Within DFT (r2SCAN), weberite-type La3TaO7 (Cmcm) is found to have a unit cell volume of 660.2 Å³, a number of atoms in the cell of 44 and a volume per atom of 15.00 Å³.
trigonal Y-Hf-W compound YHf₂W₆ (P3̄m1) was studied in DFT (PBE), where its cell volume V (18 atoms) equals 341.3 Å³ and its volume per atom equals 18.96 Å³.
Within optPBE-vdW, hexagonal BaHOBr (P6₃mc) is found to have a unit cell volume of 192.9 Å³ and a number of atoms in the cell of 8.
tetragonal Ba-Ag-Sn compound BaAg₂Sn₂ (I4/mmm) was studied in DFT (r2SCAN), where its unit cell volume (10 atoms) equals 270.4 Å³.
Within DFT (r2SCAN), trigonal TiVGeC (P3̄m1) is found to have a volume of the conventional unit cell (8 atoms) of 99.92 Å³.
Within DFT (r2SCAN), ThPdSn (P63mc) is found to have a unit cell volume (12 atoms) of 304.2 Å³ and a volume per atom of 25.35 Å³.
trigonal YLuAl₂O₆ (yttrium lutetium aluminum oxide) (P3̄m1) was studied in MACE-MPA-0+D3(BJ) (machine-learned potential), where its volume of the conventional unit cell (10 atoms) equals 115.1 Å³.
Within DFT (PBE), monoclinic CuCr₂O₇ (copper chromium oxide) (C2/c) is found to have a conventional cell volume of 826.4 Å³, a number of atoms in the cell of 40 and a volume per atom of 20.66 Å³.
Within DFT (r2SCAN), orthorhombic Sr₂Ni₅Ge₄ (strontium nickel germanide) (Fmmm) is found to have a volume of the conventional unit cell (44 atoms) of 756.4 Å³.
Within Stillinger-Weber (force field), tetragonal Cd₂Hg₂ZnS₅ (cadmium mercury zinc sulfide) (I4̄m2) is found to have a unit cell volume of 476.4 Å³ and a number of atoms in the cell of 20.
Within DFT (r2SCAN), trigonal Co-Ag-Cu compound Co₃Ag₂Cu₃ (P3m1) is found to have a cell volume V of 102.7 Å³ and a number of formula units Z of 1.
cubic Mg-Ni-Sn compound MgNi₂Sn (Fm3̄m) was studied in DFT (r2SCAN), where its cell volume V equals 228.2 Å³ and its number of formula units Z equals 4.
tetragonal Sr₂FeNbO₆ (strontium iron niobium oxide) (P4/mmm) was studied in r2SCAN+U, where its volume of the unit cell (10 atoms) equals 126.5 Å³.
Within DFT (PBEsol), orthorhombic La-Rh-Zn compound La₄RhZn₃ (Pmm2) is found to have a unit cell volume of 200.3 Å³, a number of atoms in the cell of 8 and a volume per atom of 25.03 Å³.
Within DFT (r2SCAN), tetragonal Nb₂MoSi₂ (niobium molybdenum silicide) (P4/mbm) is found to have a cell volume of 153.2 Å³, a number of formula units Z of 2 and a volume per atom of 15.32 Å³.
LaIrSbO6 (P312) was studied in TM, where its unit cell volume (Z = 1) equals 125.8 Å³ and its volume per atom equals 13.98 Å³.
Within PBEsol+D3(BJ), trigonal KLaBaF₆ (potassium lanthanum barium fluoride) (P3) (remark: doubtful) is found to have a cell volume V of 140.9 Å³, a number of formula units Z of 1 and a volume per atom of 15.66 Å³.
Within rVV10, monoclinic GeBiTe₂Se (C2) is found to have a volume of the conventional unit cell of 661.1 Å³ and a number of formula units Z of 4.
Within r2SCAN+rVV10, triclinic Bi₂PN (P1) is found to have a volume of the conventional unit cell of 1760 Å³ and a number of atoms in the cell of 72.
Zn4SSeTe2 (P3m1) was studied in Stillinger-Weber (force field), where its cell volume V equals 199.4 Å³ and its number of formula units Z equals 1.
hexagonal GaO (gallium oxide) (P6₃mc) was studied in DFT (r2SCAN), where its unit cell volume equals 53.21 Å³, its number of formula units Z equals 2 and its volume per atom equals 13.30 Å³.
Within DFT (PBE), Cu3Rh (Pm-3m) is found to have a cell volume of 50.89 Å³, a number of formula units Z of 1 and a volume per atom of 12.72 Å³.
tetragonal Nb-Cr-Rh compound Nb₂CrRh (P4/mmm) was studied in DFT (r2SCAN), where its unit cell volume (Z = 1) equals 61.08 Å³.
Within PBE0, triclinic LiTl₁₁Pa₄F₃₂ (lithium thallium protactinium fluoride) (P1) is found to have a volume of the conventional unit cell of 933.1 Å³ and a number of atoms in the cell of 48.
hexagonal Dy₂Cu₂As (dysprosium copper arsenide) (P6₃/mmc) was studied in DFT (r2SCAN), where its cell volume equals 206.6 Å³ and its number of formula units Z equals 2.
Within DFT (PBEsol), trigonal Ru-Al compound RuAl₃ (P3̄m1) is found to have a unit cell volume (4 atoms) of 60.25 Å³.
monoclinic Cu-Au-Ag compound CuAu₃Ag₈ (C2/m) was studied in EAM (force field), where its unit cell volume equals 395.4 Å³, its number of atoms in the cell equals 24 and its volume per atom equals 16.47 Å³.
wurtzite ZnS (P6₃mc) was studied in PET-MAD-S 1.6+D3(BJ) (machine-learned potential), where its volume of the unit cell (4 atoms) equals 77.19 Å³ and its volume per atom equals 19.30 Å³.
Rb2Y2UTe6 (C2/m) was studied in r2SCAN+rVV10, where its cell volume V (22 atoms) equals 872.7 Å³ and its volume per atom equals 39.67 Å³.
rock salt HgO (Fm3̄m) was studied in r2SCAN+D3(BJ), where its cell volume (8 atoms) equals 114.5 Å³.
perovskite LuNiO₃ (Pnma) was studied in DFT (r2SCAN), where its cell volume V equals 204.0 Å³, its number of atoms in the cell equals 20 and its volume per atom equals 10.20 Å³.
Within rev-vdW-DF2, SnZnHf2O6 (R3) is found to have a cell volume (hexagonal axes, Z = 3) of 465.5 Å³ and a volume per atom of 15.52 Å³.